- VWSe3Te in P3m1, on the lattice of NbWSe3Te: r²SCAN+D3(BJ)-ATM highest spin moment of any atom 1.113 Bohr magnetons